## BCuPd₃Sr in P6/mmm
r²SCAN results
absolute value of the nuclear quadrupole coupling constant of copper: 28.5 MHz
highest Cu NQR frequency: 14.2 MHz
zz component of the B electric-field-gradient tensor in its principal axis system: -0.51 ×10²¹ V/m²
(Vxx − Vyy)/Vzz at the B site: 0.00
absolute value of the nuclear quadrupole coupling constant of boron: 0.505 MHz
highest B NQR frequency: 0.252 MHz

## Cl₃CsGa in P1̄
r2SCAN+rVV10 results
absolute value of the nuclear quadrupole coupling constant of gallium: 40.6 MHz
highest Ga NQR frequency: 20.6 MHz

## FPSrZn in P4/nmm
r²SCAN results
absolute value of the nuclear quadrupole coupling constant of zinc: 1.68 MHz
highest Zn NQR frequency: 0.505 MHz
zz component of the P electric-field-gradient tensor in its principal axis system: -0.87 ×10²¹ V/m²
(Vxx − Vyy)/Vzz at the P site: 0.00
zz component of the F electric-field-gradient tensor in its principal axis system: 1.07 ×10²¹ V/m²
(Vxx − Vyy)/Vzz at the F site: 0.00

## Co₂Sb₂ScTi in Pmn2₁
r²SCAN results
absolute value of the nuclear quadrupole coupling constant of titanium: 1.92 MHz
highest Ti NQR frequency: 0.398 MHz